| Compound | Space group | Theory | Remark | Result |
|---|---|---|---|---|
| NdP5 | P21/m | r²SCAN | 4f levels left out | E_hull 0.0 meV per atom; mass density 3.83 g/cm^3 |
| Na3Nd2SmTe6 | C2/m | r²SCAN+rVV10 | 4f levels left out | E_hull 0.0 meV per atom; mass density 5.41 g/cm^3; DFT+SOC formation energy -1.565 eV atom⁻¹ |
| Sr4MnRuO8 | Cmmm | r²SCAN+U | - | E_hull 0.0 meV per atom; mass density 5.48 g/cm^3 |
| C13H20N2O | P-1 | r²SCAN+rVV10 | - | E_hull 108 meV per atom; E_coh per atom 4.60 eV atom⁻¹; mass density 1.31 g/cm^3 |
| Na2GdF6 | P321 | r²SCAN | - | E_hull 73 meV per atom; E_coh per atom 4.50 eV atom⁻¹; mass density 4.67 g/cm^3 |
| C15H13ClN2O2 | Cc | r²SCAN+rVV10 | - | E_hull 256 meV per atom; E_coh per atom 5.06 eV atom⁻¹; mass density 1.49 g/cm^3 |
| Li2GdDyF8 | I-4 | r²SCAN | 4f levels left out | E_hull 2 meV per atom; mass density 5.55 g/cm^3; net magnetisation (Dy-4f moments not included) 7 μB per formula unit |
| BaCaCdSe3 | Cmcm | r²SCAN+rVV10 | - | E_hull 40 meV per atom; E_coh per atom 4.11 eV atom⁻¹; mass density 5.14 g/cm^3 |
| K2Ag2ZrSe4 | C222 | r²SCAN+rVV10 | - | E_hull 27 meV per atom; E_coh per atom 3.87 eV atom⁻¹; mass density 4.57 g/cm^3 |
| CoReF6 | R-3 | r²SCAN+U | - | E_hull 0.0 meV per atom; mass density 5.75 g/cm^3; DFT+SOC formation energy -2.345 eV atom⁻¹ |
| SrLaScO4 | I4mm | r²SCAN | - | E_hull 42 meV per atom; E_coh per atom 6.56 eV atom⁻¹; mass density 5.45 g/cm^3 |
| Na3MnCr2O6 | C2/m | r²SCAN+U | - | E_hull 22 meV per atom; mass density 4.35 g/cm^3 |